Computed values

Within r²SCAN, VRu₅ZrN₇ (vanadium ruthenium zirconium nitride) in R3m, rhombohedral (remark: another spin order may be lower) is found to have a magnetic moment of 2.91 μB/formula unit.
Within r2SCAN+rVV10, CaCuP (calcium copper phosphide) in P6₃/mmc, hexagonal is found to have a magnetic moment of 0.00 μB/formula unit.